Computed values

At the HSE06 level, HgZnSn<sub>2</sub>Bi<sub>4</sub> in I-4 shows a cell volume of 584.6 Å³ and a number of formula units Z of 2. According to SevenNet-0 (machine-learned potential), Zr<sub>2</sub>Mo<sub>2</sub>CN in P2/m has a unit cell volume (6 atoms) of 86.46 Å³. According to r²SCAN, Ba<sub>4</sub>Ga<sub>8</sub>Ge<sub>15</sub> in I-42m has a unit cell volume (Z = 2) of 1236 Å³ and a volume per atom of 22.89 Å³. According to PBE, cesium hexafluorostannate in P-3m1 has a unit cell volume (Z = 1) of 186.3 Å³. At the PET-OMAD-S (machine-learned potential) level, B<sub>3</sub>N<sub>2</sub>P in Imm2 shows a volume of the conventional unit cell (12 atoms) of 91.48 Å³. At the PBEsol level, RbCuO in I4/mmm shows a cell volume V of 514.2 Å³ and a number of formula units Z of 8. At the r2SCAN+SOC level, BaMgAu<sub>2</sub>Al<sub>2</sub> in P-3m1 shows a cell volume V of 138.2 Å³ and a number of formula units Z of 1. According to HSE06, sodium cyanide in Imm2 has a unit-cell volume of 98.10 Å³ and a number of formula units Z of 2. At the r2SCAN+rVV10 level, LaYNb<sub>2</sub>O<sub>8</sub> in C2 shows a unit cell volume of 311.4 Å³ and a number of formula units Z of 2. At the PBEsol level, TbTi2Ga4 in #139 shows a unit cell volume of 239.7 Å³ and a number of formula units Z of 2. At the MACE-MPA-0 (machine-learned potential) level, NbAgCo3Ni in R3m shows a unit cell volume (hexagonal axes) of 231.1 Å³ and a number of formula units Z of 3. At the LDA level, SrCo<sub>2</sub>Sn<sub>2</sub> in I4/mmm shows a unit cell volume of 198.6 Å³, a number of atoms in the cell of 10 and a volume per atom of 19.86 Å³.